Computed values

- RbNaZrS3 (C2/c): r²SCAN+rVV10 effective mass of holes in the [10−1] direction 0.69 m0, effective mass of holes in the [101] direction 1.1 m0, b-axis hole effective mass 2.9 m0